Computed values

CsHo3Te5 (cesium holmium telluride) (Pnma) by r²SCAN+rVV10 -> m_h* (∥ b) 0.30 m_e, a-axis hole effective mass 0.61 m_e, m_h* along c 1.5 m_e